First-principles data

With PBE, we obtain for Pd2LaSi2 [No. 139] a volume of the unit cell of 184.9 Å³ and a number of atoms in the cell of 10. Calculations on Rh3Ir2O7 [P3] with r2SCAN yield a cell volume of 402.5 Å³, a number of formula units Z of 3 and a volume per atom of 11.18 Å³. With r2SCAN, we obtain for W5NbTa2 [No. 65] a cell volume of 529.1 Å³ and a number of formula units Z of 4. Calculations on CoCrNb [No. 74] with PBEsol yield a volume of the unit cell (12 atoms) of 153.8 Å³. With PBEsol, we obtain for Au4SnSiSb4 [Amm2] a unit-cell volume of 468.4 Å³ and a number of atoms in the cell of 20. With vdW-DF2, we obtain for Lu3LaS8 [No. 1] a unit cell volume (12 atoms) of 295.5 Å³. Calculations on Ru2Ge3 [P-4c2] with SCAN yield a unit cell volume (20 atoms) of 299.8 Å³ and a volume per atom of 14.99 Å³. Calculations on ZnMg3Te4 [No. 8] with MACE-MPA-0 (machine-learned potential) yield a unit-cell volume of 535.2 Å³ and a number of atoms in the cell of 16. Calculations on Hg4CdSe5 [No. 119] with PBE yield a unit cell volume of 625.8 Å³ and a number of formula units Z of 2. With MACE-MPA-0 (machine-learned potential), we obtain for Ni6Al2BiSb [Pmm2] a cell volume of 151.9 Å³, a number of formula units Z of 1 and a volume per atom of 15.19 Å³. Calculations on RhMg2H6 [No. 225] with r2SCAN yield a cell volume (Z = 4) of 285.5 Å³. With r2SCAN, we obtain for TiTa3Re4 [R-3m] a unit cell volume (hexagonal axes) of 381.6 Å³, a number of atoms in the cell of 24 and a volume per atom of 15.90 Å³. With PET-OMat-S (machine-learned potential), we obtain for Pd3V [No. 194] a unit cell volume of 117.7 Å³ and a number of atoms in the cell of 8. With PBE+D3(BJ), we obtain for Ti2Cl3I3 [No. 6] a conventional cell volume (8 atoms) of 235.8 Å³. Calculations on Zn2NaCsAs2 [No. 99] with r2SCAN yield a unit-cell volume of 157.9 Å³ and a number of atoms in the cell of 6. Calculations on calcium hexaboride [No. 221] with LDA yield a cell volume of 68.53 Å³ and a number of formula units Z of 1. With PBE, we obtain for lithium niobate [No. 167] a volume of the conventional unit cell (hexagonal axes) of 718.8 Å³ and a number of formula units Z of 12. With r2SCAN+SOC, we obtain for BaCaIr2N2 [P-4m2] a unit cell volume (6 atoms) of 111.4 Å³. With PET-MAD-S 1.6 (machine-learned potential), we obtain for PdNi2S4 [No. 65] a volume of the unit cell of 218.2 Å³, a number of atoms in the cell of 14 and a volume per atom of 15.58 Å³. With r2SCAN+rVV10, we obtain for CrInTe3 [No. 161] a volume of the unit cell (hexagonal axes, Z = 6) of 852.0 Å³. Calculations on titanium diantimonide [No. 140] with r2SCAN yield a volume of the unit cell (Z = 4) of 260.2 Å³ and a volume per atom of 21.68 Å³. With r2SCAN, we obtain for CuHg2BSeS3 [P1] a conventional cell volume (Z = 1) of 160.4 Å³. With HSE06, we obtain for CaLa2AuAl3Ge2 [Amm2] a cell volume V of 405.2 Å³ and a number of atoms in the cell of 18. With SevenNet-0 (machine-learned potential), we obtain for Pd4Co3Fe2 [No. 12] (remark: doubtful: it relaxed to a cell whose proportions differ from the given one's by over 8%) a volume of the conventional unit cell (18 atoms) of 240.6 Å³ and a volume per atom of 13.37 Å³. Calculations on Bi2Ca4SrO2 [No. 25] with PBEsol yield a cell volume V (Z = 1) of 220.4 Å³. Calculations on Ta [Im-3m] with GAM yield a conventional cell volume of 36.71 Å³, a number of atoms in the cell of 2 and a volume per atom of 18.35 Å³. With HSE06, we obtain for HfCuRbSe3 [No. 11] a unit-cell volume (12 atoms) of 318.6 Å³. Calculations on Sr3Cu3P4O16 [No. 14] with r2SCAN yield a unit cell volume (Z = 2) of 685.4 Å³. With rVV10, we obtain for ZrTiSe4 [C2/m] a volume of the conventional unit cell of 291.6 Å³ and a number of formula units Z of 2. Calculations on InAl3Sb4 [Pmm2] with MACE-MPA-0 (machine-learned potential) yield a cell volume (8 atoms) of 250.3 Å³. Calculations on mercury(II) chloride [No. 62] with PBEsol (remark: it relaxed far from the starting structure) yield a unit cell volume (Z = 4) of 337.1 Å³. Calculations on ZnRu2Y2 [No. 71] with HSE06 yield a unit cell volume of 198.0 Å³, a number of formula units Z of 2 and a volume per atom of 19.80 Å³.